Calculated properties

tetragonal CoRu2Cu (space group P4/mmm, No. 123) / PBEsol / unit cell volume 48.57 Å³ / number of formula units Z 1
triclinic RbAgNb4P2S20 (space group P1, No. 1) / HSEsol / unit cell volume 661.4 Å³ / number of atoms in the cell 28